1. Ag3GeSnZn3 [Pm]: DFT (PBEsol) cell volume 137.4 Å³, number of atoms in the cell 8
2. Al7Ga12Zn [R-3]: DFT (r2SCAN) cell volume (hexagonal axes) 1066 Å³, number of formula units Z 3
3. NbO5Ta [I4mm]: DFT (PBEsol) cell volume V (14 atoms) 263.4 Å³, volume per atom 18.81 Å³
4. BiCsO8Se2 [P-3]: DFT (r2SCAN) cell volume (Z = 1) 229.6 Å³, volume per atom 19.13 Å³
5. gunningite (ZnSO4·H2O): DFT (PBE) cell volume (36 atoms) 374.0 Å³
6. O2Ta [I41/amd]: DFT (r2SCAN) unit cell volume (Z = 4) 140.9 Å³
7. In5Al3P8 [R3m]: HSEsol+SOC volume of the unit cell (hexagonal axes) 1111 Å³, number of atoms in the cell 48
8. t-LaO4V: DFT (PBEsol) volume of the unit cell (24 atoms) 358.3 Å³
9. Ta2V3B2 [C2/m]: DFT (r2SCAN) unit-cell volume 170.8 Å³, number of atoms in the cell 14, volume per atom 12.20 Å³
10. CoSb2O6 [P42/mnm]: DFT (r2SCAN) unit cell volume (18 atoms) 203.2 Å³
11. IrRhSc2 [P4/mmm]: DFT (r2SCAN) unit cell volume 66.20 Å³, number of formula units Z 1
12. Mg3Pb2Se6Sn [C2/m]: DFT (PBE) unit cell volume 603.5 Å³, number of formula units Z 2
13. Ba8CaSe3Te6 [P31m]: DFT (LDA) unit cell volume 666.9 Å³, number of atoms in the cell 18, volume per atom 37.05 Å³
14. CoNi3Si4 [R3]: DFT (LDA) volume of the unit cell (hexagonal axes) 254.9 Å³, number of formula units Z 3
15. fcc Ag: PBE+D3(BJ) unit cell volume (4 atoms) 67.43 Å³
16. MnS2 [Pa-3]: SevenNet-l3i5 (machine-learned potential) conventional cell volume (Z = 4) 167.6 Å³
17. C2NbTi [P63mc]: PET-OMat-S (machine-learned potential) unit-cell volume (8 atoms) 103.1 Å³
18. Pb2SeS [R-3m]: r²SCAN+rVV10 volume of the unit cell (hexagonal axes) 331.7 Å³, number of formula units Z 3
19. Rh [Fm-3m]: DFT (PBE) volume of the unit cell 56.15 Å³, number of atoms in the cell 4
20. Mn2Na2S3 [C2/c]: DFT (r2SCAN) unit-cell volume 1182 Å³, number of formula units Z 8
21. Fe2MnNi6Pd3 [Pm]: PET-OMat-S (machine-learned potential) unit cell volume (12 atoms) 149.0 Å³
22. marcasite-type RuAs2 [Pnnm]: DFT (PBEsol) unit cell volume 99.44 Å³, number of atoms in the cell 6
23. VAl [P21/m]: rev-vdW-DF2 cell volume V 56.45 Å³, number of atoms in the cell 4
24. Ca2BiCl [R-3m]: MS0 volume of the unit cell (hexagonal axes) 378.4 Å³, number of atoms in the cell 12, volume per atom 31.54 Å³